Simulation summary

compound; symmetry; functional; result
orthorhombic intermetallic Ta3Al5; Cmmm, no. 65; MS2; unit cell volume (Z = 2) 256.8 Å³
Ti5Rh3; Im-3m; mBEEF; "unit cell volume 236.8 Å³; number of formula units Z 2"
orthorhombic lithium cadmium tin sulfide Li2CdSnS4; C2221, no. 20; r2SCAN+rVV10; unit cell volume (32 atoms) 753.0 Å³
orthorhombic intermetallic ZrPd5; Cmmm, no. 65; r²SCAN; "unit cell volume (12 atoms) 188.3 Å³; volume per atom 15.69 Å³"
Mg3Ag2Hg; P4/mmm; r2SCAN+rVV10; "unit cell volume 111.1 Å³; number of formula units Z 1; volume per atom 18.52 Å³"
trigonal hafnium zirconium nitride HfZr2N3; P-3m1, no. 164; PET-OMat-S (machine-learned potential); "unit cell volume 144.1 Å³; number of formula units Z 2; volume per atom 12.01 Å³"
orthorhombic indium gallium arsenide In3GaAs4; Amm2, no. 38; HSE06; "unit cell volume 455.7 Å³; number of formula units Z 2"
tetragonal rubidium cadmium antimonide RbCd4Sb3; P4/mmm, no. 123; r2SCAN+rVV10; unit cell volume (Z = 1) 246.8 Å³
orthorhombic intermetallic CoPt14Zn; Amm2, no. 38; r²SCAN; "unit cell volume 480.6 Å³; number of formula units Z 2"
Rb2SrSn2S4; C2/m; GGA-PBEsol; "unit cell volume 531.6 Å³; number of formula units Z 2"
trigonal hafnium tantalum nitride HfTaN2; P-3m1, no. 164; PET-OMAD-S (machine-learned potential); "unit cell volume 44.65 Å³; number of formula units Z 1; volume per atom 11.16 Å³"
triclinic scandium oxide ScO2; P-1, no. 2; PET-OMAD-S (machine-learned potential); unit cell volume (Z = 3) 97.07 Å³